formula  space group  case  functional  κ_lat along the highest-conductivity axis (T = 300 K, r2SCAN+rVV10) [W m⁻¹ K⁻¹]  r2SCAN-BTE orientationally averaged lattice thermal conductivity at 300 K in the isotopically pure limit [W m⁻¹ K⁻¹]  proportion of heat-carrying phonon scattering due to four-phonon interactions in an r2SCAN BTE calculation at 300 K [%]  phonon mean free path at 50% cumulative lattice thermal conductivity at 300 K (BTE, r2SCAN) [nm]  lattice thermal conductivity κa at 300 K from r2SCAN BTE calculations [W m⁻¹ K⁻¹]  r2SCAN lattice thermal conductivity κL in the b direction at 300 K from the phonon Boltzmann equation [W m⁻¹ K⁻¹]
SSc2Se2  R-3m, no. 166  temperature: 300  r2SCAN+rVV10  7.6  5.56  6.0  34.1  7.60  7.60